Simulation summary

HSE gives the YAsP4(010) surface in P2_1/m (terminated by YAs over P, from the bulk band edges) a surface electron affinity of 4.1 eV.
r²SCAN gives SrNbTeO6 in P-31c a resistivity times mean free path along worst axis of 592 ×10⁻¹⁶ Ω m².
r²SCAN gives CuMg5O6 in C2/m a rms displacement at 298 K (O, a) of 0.068 Å, a rms displacement at 298 K (O, b) of 0.065 Å and a rms displacement at 298 K (O, c) of 0.068 Å.
r²SCAN+rVV10 predicts that MnTaTe4 in C2/m has a quadrupole coupling size (Ta) of 1036 MHz and a highest NQR line (Ta) of 210 MHz.
r²SCAN predicts that La2GdSbO7 in Imma has a mean spins with what they induce (Gd) of 7 μB.
r²SCAN gives the (011) surface of Ag2GeO3 in P212121 (ending in half a plane of Ag over Ag, from the bulk band edges) a surface ionization energy of 5.6 eV.
r²SCAN predicts that TiNbGa2 in Amm2 has a field gradient Vzz (Ti) of 0.79 ×10²¹ V/m², a field gradient's asymmetry (Ti) of 0.53, a quadrupole coupling size (Ti) of 4.70 MHz, a highest NQR line (Ti) of 0.978 MHz, a field gradient Vzz (Nb) of 2.34 ×10²¹ V/m² and a field gradient's asymmetry (Nb) of 0.21.
HSE gives TlCrO2Cl2 in Pmm2 (spins alternating (010) planes) a theoretical band gap of 2.9 eV.
r²SCAN predicts that K3Np2TiS6 in C2/m has an electron mass (along b) of 0.30 m_e, an electron mass (at 4° from the normal to the bc plane) of 0.90 m_e and an electron mass (at 4° from c) of 2.3 m_e.
r²SCAN + spin-orbit coupling predicts that Y2MgCo in P4/mmm has a spin magnetisation of 0.13 T.
r²SCAN+rVV10 predicts that Cu2NiWS5 in C2 has a volume of 20 Å³/atom.
rev-vdW-DF2 gives LaNiPdAs2 in I-4m2 (+1.5% equibiaxial strain in (110)) a density of states within about 0.2 eV of the Fermi level of 0.447 states/eV per atom, an energy relative to the unstrained cell of 3.503 meV/atom and a mean in-plane stress, positive in tension of 1.851 GPa.